crystal; space group; system; theory; remark; result
Na₂MnZr₂Se₆; C2/m; -; r2SCAN+rVV10; -; CBM effective mass 0.86 m_0
AuBe5-type ZrNi₅; -; -; r²SCAN; -; "site magnetic moment (max.) 0.70 μB; saturation magnetization 0.25 T; absolute DOS spin polarization at E_F 61 %; energy of the lowest non-ferromagnetic order relative to the ferromagnetic state 63 meV per magnetic atom"
Mg₃ZnS₄; Pmn2₁; -; HSE; -; computed min. direct gap 4.25 eV
c-silicon; -; interstitial O; HSE; shallow levels aren't counted; lowest-energy charge state throughout the bandgap 0 e
Co₅Ge; Cmmm; -; GGA-PBEsol; -; cell volume per atom 10.7 Å³ per atom
Ca3GeO; Imma; +1% uniaxial strain along [100]; r2SCAN+D3(BJ)-ATM; -; "E_strain 0.822 meV/atom; uniaxial stress σ (positive in tension) 1.274 GPa"
Sc₅NS₄; I4/m; -; r²SCAN; -; "zz component of the N electric-field-gradient tensor in its principal axis system 2.66 ×10²¹ V/m²; electric field gradient asymmetry η at the nitrogen nucleus 0.00; abs(C_Q) for N 1.32 MHz; highest NQR transition frequency for N 0.987 MHz; zz component of the S electric-field-gradient tensor in its principal axis system 1.16 ×10²¹ V/m²; electric field gradient asymmetry η at the sulfur nucleus 0.55"
CrVO4-type indium(III) phosphate; -; substitutional Nd on the In site, under the most favorable growth conditions for the defect; r2SCAN with HSE06 band edges; -; defect formation energy with E_F halfway between the VBM and CBM 1.11 eV
dolomite-type barium titanium borate; -; calculated at 300 K; r²SCAN; -; "frequency at which the normalised accumulated lattice thermal conductivity reaches 50% 137 cm⁻¹; frequency at which the normalised accumulated lattice thermal conductivity reaches 90% 365 cm⁻¹"
NaTl₂InBr₄; P2/m; -; r2SCAN+rVV10; -; "Br 4p electron count per atom (filled states) 5.4; VBM-referenced center of mass of the occupied Br 4p partial DOS -3.12 eV"
CrRu₅B₁₂; P6̄2m; spin-orbit: if heavy; r2SCAN with the coupling to phonons; -; γ (r2SCAN, with SOC correction if any) 10.18 mJ/(mol K²)
HfRu₂RhB; P4/mmm; -; r²SCAN; -; mean imaginary dielectric constant ε₂ due to interband transitions at wavelengths of 800 to 2500 nm 17